DFT results

| compound | space group | functional | remark | ΔE$_{f}$ [eV per atom] |
|---|---|---|---|---|
| Ba2AgGaS4 | P21/c | r2SCAN+rVV10 | - | -1.59 |
| AsSe2 | C2/m | DFT (r2SCAN) | - | -0.05 |
| Cs6InSb3 | P21/m | r2SCAN+rVV10 | - | -0.64 |
| Ta-Pt compound Ta$_{5}$Pt | Cmmm | hybrid DFT (HSE06) | - | -0.29 |
| LiPdAu$_{3}$C$_{6}$N$_{6}$ | P312 | DFT-PBEsol | - | 0.39 |
| C$_{16}$H$_{14}$Ag$_{4}$I$_{5}$N | Pc | r2SCAN+rVV10 | - | -0.08 |
| Y3Zn2Ga | P-3m1 | DFT (LDA) | - | -0.47 |
| Cd$_{8}$S$_{3}$Se$_{4}$Te | P4/mmm | hybrid DFT (HSE06) | doubtful: it includes the strain energy of another functional's geometry | -0.55 |
| Al2S2Se | I41md | DFT (LDA) | doubtful: it includes the strain energy of another functional's geometry | -1.04 |
| Au$_{2}$PoS | Cm | r2SCAN+rVV10 | - | -0.01 |
| zinc molybdenum oxide Zn$_{15}$MoO$_{16}$ | Cm | DFT (r2SCAN) | - | -1.53 |
| La$_{2}$Ni$_{2}$GeP | P$\bar{6}$m2 | hybrid DFT (HSE06) | - | -1.03 |